Simulation summary

formula, space group, case, method, remark, result
RbBO₂ (rubidium metaborate), #167, electron transport, HSE06 + SOC, -, Seebeck coefficient at 900 K (doping 1e+18 per cm³) -556 μV/K; Seebeck coefficient at 900 K (doping 1e+19 per cm³) -359 μV/K; Seebeck coefficient at 900 K (doping 1e+20 per cm³) -173 μV/K
Ca4Al2Si2O11, C2, Al on Si's site, r2SCAN with HSE06 band edges, further charges may be stable, zero phonon line (electron capture at charge 0) 5.48 eV; relaxation energy (electron capture at charge 0) 1.32 eV; mean phonon energy (electron capture at charge 0) 67 meV; lower bound on the Huang Rhys factor (electron capture at charge 0) 19.6; classical barrier to nonradiative capture (electron capture at charge 0) 3.29 eV; emission peak if radiative (electron capture at charge 0) 4.16 eV
Ba2Ru2P2N, C2/m, -, r²SCAN, -, mean interband ε2 from 800 to 2500 nm 23
MgNiRuSn intermetallic, #216, -, r²SCAN, -, states at Fermi level with spin-orbit coupling 0.47 per eV per atom
MgTaCo₄ intermetallic, #216, -, r²SCAN, -, states at the Fermi level per eV per atom of its element (Ta 5d) 0.54; states at the Fermi level per eV per atom of its element (Co 3d) 1.21
Li4AlOsO6, C2, -, r²SCAN, -, hole mass (along b) 3.2 m_e; hole mass (at 19° from c) 6.0 m_e; hole mass (at 19° from the normal to the bc plane) 8.9 m_e
"HfO₂–crystalline Zr interface, interfacial oxygen 7 nm⁻²", -, -, r²SCAN, a learned potential made the glass, work function of the parted electrode 3.734 eV; unrelaxed work of separation 3.314 J/m²
Bi2CoO6, P42/mnm, -, r2SCAN+U, -, quadrupole coupling size (Co) 113 MHz; highest NQR line (Co) 24.2 MHz
MgZn2S3, Imm2, "F on S's site, site 2b at 0 0.5 0.23", r2SCAN with HSE06 band edges, -, transition level above valence band (+1/-1) 2.82 eV; transition level below conduction band (+1/-1) 0.87 eV
Fe₃Ir intermetallic, #123, -, r²SCAN, -, reflectance (450 nm) 53 %; reflectance (550 nm) 55 %; reflectance (633 nm) 54 %; reflectance (650 nm) 55 %
aluminum boride Al₂B₅, #194, -, r²SCAN, -, volume 9.0 Å³ per atom
Sc2Rh5CuSi2, P4/mbm, -, r²SCAN, -, colour CIELAB (L*) 80; colour CIELAB (a*) 1; colour CIELAB (b*) 9; colour CIELAB (C*) 9